First-principles data

We ran r2SCAN+rVV10 on La2SiP (Cmcm) and found that its reflectance (450 nm) is 36 %, its reflectance (550 nm) is 36 %, its reflectance (633 nm) is 38 % and its reflectance (650 nm) is 38 %. We ran r2SCAN+rVV10 on La₄IrPtSe₂ (P2/m) and found that its reflectance (450 nm) is 35 %, its reflectance (550 nm) is 26 %, its reflectance (633 nm) is 21 % and its reflectance (650 nm) is 22 %. When CaMgCu (Cmcm) is calculated with r2SCAN, the reflectance (450 nm) is 71 %, the reflectance (550 nm) is 75 %, the reflectance (633 nm) is 77 % and the reflectance (650 nm) is 77 %. When Zn₄Ga₃Al (C2/m) is calculated with r2SCAN, the reflectance (450 nm) is 82 %, the reflectance (550 nm) is 81 %, the reflectance (633 nm) is 81 % and the reflectance (650 nm) is 81 %. We ran r2SCAN on SrPtAl11 (C2/m) and found that its reflectance (450 nm) is 76 %, its reflectance (550 nm) is 77 %, its reflectance (633 nm) is 77 % and its reflectance (650 nm) is 77 %. When BaNiZrS₃ (Cmcm) is calculated with r2SCAN, the reflectance (450 nm) is 36 %, the reflectance (550 nm) is 36 %, the reflectance (633 nm) is 38 % and the reflectance (650 nm) is 39 %. When Ca₃PdAg₈ (R3m) is calculated with r2SCAN, the reflectance (450 nm) is 62 %, the reflectance (550 nm) is 68 %, the reflectance (633 nm) is 74 % and the reflectance (650 nm) is 76 %. We ran r2SCAN on La₂Ni₂Ag (P4/mbm) and found that its reflectance (450 nm) is 55 %, its reflectance (550 nm) is 59 %, its reflectance (633 nm) is 61 % and its reflectance (650 nm) is 62 %. When Y2Pt4AgAl3 (P-4m2) is calculated with r2SCAN, the reflectance (450 nm) is 39 %, the reflectance (550 nm) is 56 %, the reflectance (633 nm) is 61 % and the reflectance (650 nm) is 62 %. When Y2PtAu (Pmc21) is calculated with r2SCAN, the reflectance (450 nm) is 41 %, the reflectance (550 nm) is 44 %, the reflectance (633 nm) is 53 % and the reflectance (650 nm) is 54 %. When La₄Ni₅Cu₂ (P2/m) is calculated with r2SCAN, the reflectance (450 nm) is 52 %, the reflectance (550 nm) is 53 %, the reflectance (633 nm) is 53 % and the reflectance (650 nm) is 53 %. When RhIrPt₆ (P4/mmm) is calculated with r2SCAN, the reflectance (450 nm) is 74 %, the reflectance (550 nm) is 77 %, the reflectance (633 nm) is 79 % and the reflectance (650 nm) is 80 %. When IrPdAl₄ (C2/m) is calculated with r2SCAN, the reflectance (450 nm) is 46 %, the reflectance (550 nm) is 48 %, the reflectance (633 nm) is 48 % and the reflectance (650 nm) is 48 %. When Ba₂SrYO₄ (P2/m) is calculated with r2SCAN, the reflectance (450 nm) is 4 %, the reflectance (550 nm) is 7 %, the reflectance (633 nm) is 30 % and the reflectance (650 nm) is 33 %. We ran r2SCAN on Ca₃Ag₄Si₂ (C2/m) and found that its reflectance (450 nm) is 56 %, its reflectance (550 nm) is 62 %, its reflectance (633 nm) is 58 % and its reflectance (650 nm) is 57 %. We ran r2SCAN on TiTa₅Nb₂ (I4/mmm) and found that its reflectance (450 nm) is 45 %, its reflectance (550 nm) is 39 %, its reflectance (633 nm) is 54 % and its reflectance (650 nm) is 60 %. When LiThAlSi₂ (I4̄m2) is calculated with r2SCAN, the reflectance (450 nm) is 50 %, the reflectance (550 nm) is 57 %, the reflectance (633 nm) is 66 % and the reflectance (650 nm) is 66 %. When RhCu₃Al₆ (P3m1) is calculated with r2SCAN, the reflectance (450 nm) is 55 %, the reflectance (550 nm) is 52 %, the reflectance (633 nm) is 50 % and the reflectance (650 nm) is 49 %. When Ru₃Ga₂Al (Cmmm) is calculated with r2SCAN, the reflectance (450 nm) is 42 %, the reflectance (550 nm) is 26 %, the reflectance (633 nm) is 40 % and the reflectance (650 nm) is 50 %. When IrBi₃ (Im3̄) is calculated with r2SCAN+rVV10, the reflectance (450 nm) is 59 %, the reflectance (550 nm) is 60 %, the reflectance (633 nm) is 60 % and the reflectance (650 nm) is 61 %. When La₃Ir₇Ga₂ (R3̄m) is calculated with r2SCAN, the reflectance (450 nm) is 57 %, the reflectance (550 nm) is 62 %, the reflectance (633 nm) is 65 % and the reflectance (650 nm) is 65 %. We ran r2SCAN on LaRhIr₂Ga₄ (R3̄m) and found that its reflectance (450 nm) is 48 %, its reflectance (550 nm) is 49 %, its reflectance (633 nm) is 50 % and its reflectance (650 nm) is 50 %. When CuZnSe₂ (Cm) is calculated with r2SCAN, the reflectance (450 nm) is 10 %, the reflectance (550 nm) is 5 %, the reflectance (633 nm) is 22 % and the reflectance (650 nm) is 30 %. We ran r2SCAN on YRh₂Si₄ (Pnma) and found that its reflectance (450 nm) is 47 %, its reflectance (550 nm) is 47 %, its reflectance (633 nm) is 46 % and its reflectance (650 nm) is 45 %.